formula  symmetry  case  observed  functional  result
magnesium germanium phosphide  I-42d  -  -  hybrid DFT (HSE06)  volume 22.0 A^3/atom
ilmenite cadmium metastannate  -  uniaxially strained by -1.5% along [11-20]  unstrained CdSnO3 (ilmenite, R-3): a = 5.453, c = 14.96 Å (298 K); unstrained CdSnO3 (perovskite type, Pnma): density = 7.615 g/cm³ (X-ray cell volume)  DFT (r2SCAN)  lattice constant a 5.483 Å; unit cell dimension c 15.09 Å; ρ_calc 7.156 g/cm3; mean nearest-neighbour (NN) spacing 2.081 Å; shortest center-to-vertex distance in the Sn coordination polyhedron 2.041 Å; maximum first-shell Sn–neighbour separation r_max 2.118 Å
BaNbAuAs2  I-4m2  -  -  DFT (PBEsol)  volume 23.2 A^3/atom
Rb3U2PuTe6  C2/m  -  -  r²SCAN+rVV10  per-atom electron population of the occupied Rb(4p) states 6.0; occupied Rb 4p band centre relative to the VBM -12.03 eV; per-atom electron population of the occupied U(6d) states 2.0; per-atom electron population of the occupied U(5f) states 3.1; occupied U 5f band centre relative to the VBM -0.29 eV; per-atom electron population of the occupied Pu(6d) states 2.0
BaAl2Ge2(103) surface  I4/mmm  outermost layer Al, subsurface Ge  -  DFT (r2SCAN)  E_vac − E_F 3.62 eV
HgFeC4N4S4  I-4  -  -  DFT (r2SCAN)  net magnetization 0.29 μ_B/atom
KLi3Th2Se6  C2/m  -  -  r²SCAN+rVV10 shifted to the HSE06 gap  long-wavelength refractive index 2.39; optical permittivity ε_opt 5.71; real refractive index (589 nm) 2.56; long-wavelength birefringence 0.131; birefringence (λ = 589 nm) 0.161; photon energy hν at the 1 per micron onset of direct absorption 2.96 eV
Y2AgSn  P2_1/m  -  -  DFT (r2SCAN)  ω_p 2.18 eV; rms band velocity at the Fermi level 3.42 ×10⁵ m/s; product of resistivity and mean free path 38.6 ×10⁻¹⁶ Ω m²; smallest principal plasma frequency 1.97 eV; ħω_p (max) 2.49 eV; ρλ product along the best axis 28.2 ×10⁻¹⁶ Ω m²
RbCuNb3Cl9  P-1  -  -  DFT (r2SCAN)  E above hull 30 meV atom⁻¹; cohesive energy 4.09 eV per atom; ρ_calc 3.80 g/cm3
Ti2Ru3Sb2  R3m  -  -  DFT (r2SCAN)  gravimetric heat capacity at constant volume (298 K) 0.252 kJ/(kg K)
Sr8Bi4OF2  I4/mmm  -  -  r²SCAN+rVV10  electron density-of-states effective mass 0.97 m₀; CB effective density of states at 300 K 2.4e+19 cm⁻³; energy separation to the next conduction band 0.00 eV; hole eff. mass 0.43 m₀; hole DOS mass m_dh 1.2 m₀; valence band effective density of states N_v at 300 K 3.1e+19 cm⁻³
Sc4Cu3Au  Pmmm  -  -  DFT (r2SCAN)  density of states at the Fermi level 0.64 per eV per atom